Calculated properties

With PET-OMAD-S (machine-learned potential), we obtain for trigonal RhPt2 (P-3m1) a lowest optical phonon at the zone centre (negative if imaginary) of 79.37 cm⁻¹, a mean linear thermal expansion coefficient at 300 K of 8.083 10⁻⁶/K, a thermal expansion coefficient across the c axis at 300 K of 7.393 10⁻⁶/K, a thermal expansion coefficient along the c axis at 300 K of 9.463 10⁻⁶/K, a mean Grüneisen parameter at 300 K of 2.366 and a heat capacity at constant pressure at 300 K of 73.08 J/(mol K).